[r2SCAN] Bi2Hf2Ti3 (C2/m, No. 12): electric field gradient V_zz at Hf = 13.0 ×10²¹ V/m², asymmetry parameter of the electric field gradient at Hf = 0.66, magnitude of e²qQ/h at the Hf site = 1057 MHz, frequency of the uppermost Hf NQR line = 216 MHz, electric field gradient V_zz at Bi = 23.4 ×10²¹ V/m², asymmetry parameter of the electric field gradient at Bi = 0.40
[r2SCAN] AuCu2Y2 (P4/mbm, No. 127): electric field gradient V_zz at Y = -2.39 ×10²¹ V/m², asymmetry parameter of the electric field gradient at Y = 0.89, electric field gradient V_zz at Cu = 5.43 ×10²¹ V/m², asymmetry parameter of the electric field gradient at Cu = 0.18, magnitude of e²qQ/h at the Cu site = 28.9 MHz, frequency of the uppermost Cu NQR line = 14.5 MHz
[r2SCAN] C2N2S2Sr (C2/c, No. 15): electric field gradient V_zz at Sr = 5.34 ×10²¹ V/m², asymmetry parameter of the electric field gradient at Sr = 0.89, magnitude of e²qQ/h at the Sr site = 39.4 MHz, frequency of the uppermost Sr NQR line = 6.12 MHz, electric field gradient V_zz at C = -3.64 ×10²¹ V/m², asymmetry parameter of the electric field gradient at C = 0.18
[r2SCAN] Al2HfPt (Cmcm, No. 63): electric field gradient V_zz at Al = 1.13 ×10²¹ V/m², asymmetry parameter of the electric field gradient at Al = 0.02
[r2SCAN] AuGa4Pd (I4_1/amd, No. 141): electric field gradient V_zz at Pd = -0.30 ×10²¹ V/m², asymmetry parameter of the electric field gradient at Pd = 0.00, magnitude of e²qQ/h at the Pd site = 4.76 MHz, frequency of the uppermost Pd NQR line = 1.43 MHz, electric field gradient V_zz at Ga = -2.15 ×10²¹ V/m², asymmetry parameter of the electric field gradient at Ga = 0.94
[r2SCAN] Ru2Ta2Zr (Cmcm, No. 63): electric field gradient V_zz at Zr = 1.81 ×10²¹ V/m², asymmetry parameter of the electric field gradient at Zr = 0.65, magnitude of e²qQ/h at the Zr site = 7.69 MHz, frequency of the uppermost Zr NQR line = 2.16 MHz
[r2SCAN] CuSe6Y3 (P2_1/m, No. 11): electric field gradient V_zz at Cu = -2.11 ×10²¹ V/m², asymmetry parameter of the electric field gradient at Cu = 0.47, magnitude of e²qQ/h at the Cu site = 11.2 MHz, frequency of the uppermost Cu NQR line = 5.80 MHz
[r2SCAN+rVV10] HgIn4P4S (R3m, No. 160): electric field gradient V_zz at S = 2.91 ×10²¹ V/m², asymmetry parameter of the electric field gradient at S = 0.00, magnitude of e²qQ/h at the S site = 4.88 MHz, frequency of the uppermost S NQR line = 2.44 MHz